Computed values

CdHgO$_{2}$ (Pmmn) was studied in r²SCAN+D3(BJ), where its unit cell volume equals 109.6 Å³, its number of formula units Z equals 2 and its volume per atom equals 13.70 Å³. ZnScGaO4 (P4122) was studied in r2SCAN, where its cell volume (28 atoms) equals 310.0 Å³ and its volume per atom equals 11.07 Å³. Within r2SCAN, KInS$_{2}$ (Pna2$_{1}$) is found to have a volume of the unit cell (Z = 4) of 457.3 Å³ and a volume per atom of 28.58 Å³. Zn$_{3}$SnHg$_{2}$S$_{6}$ (P1) was studied in r2SCAN, where its cell volume V equals 281.3 Å³ and its number of formula units Z equals 1. Within r²SCAN+rVV10, CsPbBrCl$_{2}$ perovskite (P4/mmm) is found to have a volume of the conventional unit cell (5 atoms) of 186.6 Å³ and a volume per atom of 37.31 Å³. MgRhSn$_{2}$ (P2$_{1}$/c) was studied in r2SCAN, where its unit cell volume equals 327.7 Å³ and its number of atoms in the cell equals 16. Al2GeSe4 (P1) was studied in r²SCAN+rVV10, where its unit-cell volume (Z = 1) equals 180.2 Å³. V$_{2}$WCr$_{3}$ (Cmmm) was studied in PBEsol, where its volume of the unit cell (12 atoms) equals 149.7 Å³. VMo$_{3}$ (Fm$\bar{3}$m) was studied in MS0, where its unit cell volume equals 239.5 Å³ and its number of formula units Z equals 4. Within r²SCAN+rVV10, BiXeI$_{3}$ (R3m) is found to have a cell volume V (hexagonal axes) of 707.0 Å³, a number of atoms in the cell of 15 and a volume per atom of 47.13 Å³. wurtzite gallium antimonide was studied in PBE, where its volume of the conventional unit cell equals 120.1 Å³, its number of formula units Z equals 2 and its volume per atom equals 30.03 Å³. ZrCoSi (Pnma) was studied in r2SCAN, where its cell volume V (12 atoms) equals 175.5 Å³ and its volume per atom equals 14.63 Å³.